First-principles data

Formula, Symmetry, Functional, Remark, Result
GaTa deposited on amorphous ZrO2, -, r2SCAN meta-GGA, a learned potential made the glass; this method failed a lab check: effective work function on HfO₂, effective work function 4.05 eV
Ti4TaAg3, "P4/mmm, #123", HSE06 hybrid DFT, -, lowest optical phonon at the zone centre (negative if imaginary) 47.93 cm⁻¹